First-principles data

[r2SCAN] AgS₈Sc₅ (F4̄3m), 300 K: heat-carrier mean free path (median) = 52 nm, median v_g (heat carriers) = 2.4 km/s, median lifetime of heat-carrying phonons = 20 ps
[r2SCAN+U] HfMoO₄ (C2/m), 300 K: heat-carrier mean free path (median) = 50 nm, median v_g (heat carriers) = 3.4 km/s, median lifetime of heat-carrying phonons = 13 ps
[r2SCAN] LaS₃Sc (Pnma), 300 K: heat-carrier mean free path (median) = 14 nm, median v_g (heat carriers) = 2.5 km/s, median lifetime of heat-carrying phonons = 5.5 ps
[r2SCAN] Cu₂K₃O₄ (Cmcm), 300 K: heat-carrier mean free path (median) = 8.3 nm, median v_g (heat carriers) = 2.6 km/s, median lifetime of heat-carrying phonons = 3.4 ps
[r2SCAN] Ca₂N₈Si₅ (Cc), 300 K: heat-carrier mean free path (median) = 74 nm, median v_g (heat carriers) = 4.7 km/s, median lifetime of heat-carrying phonons = 13 ps
[r2SCAN+rVV10] SbSe₂ (C2/m), 300 K: heat-carrier mean free path (median) = 14 nm, median v_g (heat carriers) = 1.6 km/s, median lifetime of heat-carrying phonons = 8.8 ps
[r2SCAN] antifluorite Na₂S, 300 K: heat-carrier mean free path (median) = 17 nm, median v_g (heat carriers) = 3.1 km/s, median lifetime of heat-carrying phonons = 4.9 ps
[r2SCAN+U] CoSbAsO6 (P-31c), at 300 K: heat-carrier mean free path (median) = 52 nm, median v_g (heat carriers) = 3.5 km/s, median lifetime of heat-carrying phonons = 13 ps
[r2SCAN+rVV10] FeSe₂Tl (C2/m), 300 K: heat-carrier mean free path (median) = 2.7 nm, median v_g (heat carriers) = 1.3 km/s, median lifetime of heat-carrying phonons = 2.0 ps
[r2SCAN] 2H-CuGaO2 (P63/mmc), at 600 K: heat-carrier mean free path (median) = 53 nm, median v_g (heat carriers) = 3.6 km/s, median lifetime of heat-carrying phonons = 12 ps
[r2SCAN+U] CrGeMnO₆ (P4₂nm), 600 K: heat-carrier mean free path (median) = 22 nm, median v_g (heat carriers) = 4.6 km/s, median lifetime of heat-carrying phonons = 4.2 ps
[r2SCAN+U] normal spinel Fe₂O₄Zn, 600 K: heat-carrier mean free path (median) = 67 nm, median v_g (heat carriers) = 3.5 km/s, median lifetime of heat-carrying phonons = 19 ps